DFT results

Task: estimate the r²SCAN+rVV10 result for Y4Bi2N in I4/mmm.
Answer: density of states at the Fermi level with spin-orbit coupling 0.70 per eV per atom

Task: estimate the r²SCAN+rVV10 result for Fr2ScTe3 in Cmcm.
Answer: density of states at the Fermi level with spin-orbit coupling 0.09 per eV per atom

Task: estimate the r2SCAN result for Y4Sn2Ge in C2/m.
Answer: density of states at the Fermi level with spin-orbit coupling 0.49 per eV per atom

Task: estimate the r2SCAN result for Ni3Ir2B2 in C2/m.
Answer: density of states at the Fermi level with spin-orbit coupling 0.71 per eV per atom and cohesive energy with SOC 5.72 eV per atom

Q: What does r2SCAN give for RuIr7 in Fm-3m?
A: The density of states at the Fermi level with spin-orbit coupling is 0.85 per eV per atom and the cohesive energy with SOC is 6.39 eV per atom.

Q: What does r2SCAN give for Hf2VNi2Pd2As4 in Pm?
A: The density of states at the Fermi level with spin-orbit coupling is 0.27 per eV per atom.

Task: estimate the r2SCAN result for CrRh3Ir12 in P4/mmm.
Answer: density of states at the Fermi level with spin-orbit coupling 0.87 per eV per atom and cohesive energy with SOC 6.07 eV per atom

Task: estimate the r2SCAN result for Ir2Zn6Ga in C2/m.
Answer: density of states at the Fermi level with spin-orbit coupling 0.31 per eV per atom

Task: estimate the r2SCAN result for Sc6IrSn2 in P-62m.
Answer: density of states at the Fermi level with spin-orbit coupling 0.69 per eV per atom

Task: estimate the r2SCAN result for HfGa in I41/amd.
Answer: density of states at the Fermi level with spin-orbit coupling 0.40 per eV per atom

Q: What does r2SCAN give for ZrTiSn in I4/mmm?
A: The density of states at the Fermi level with spin-orbit coupling is 0.52 per eV per atom.

Q: What does r²SCAN+rVV10 give for ordered CuGe0.5Si0.5Te2 in Fmm2?
A: The density of states at the Fermi level with spin-orbit coupling is 0.03 per eV per atom.

Q: What does r2SCAN give for Sr2Cu4AuSb3 in P-4m2?
A: The density of states at the Fermi level with spin-orbit coupling is 0.26 per eV per atom.

Task: estimate the r2SCAN result for PtBe12 in I4/mmm.
Answer: density of states at the Fermi level with spin-orbit coupling 0.13 per eV per atom and cohesive energy with SOC 3.99 eV per atom

Q: What does r2SCAN give for Cu4AuZn in P6/mmm?
A: The density of states at the Fermi level with spin-orbit coupling is 0.28 per eV per atom.

Task: estimate the r2SCAN result for SrCu2Au3 in P6/mmm.
Answer: density of states at the Fermi level with spin-orbit coupling 0.44 per eV per atom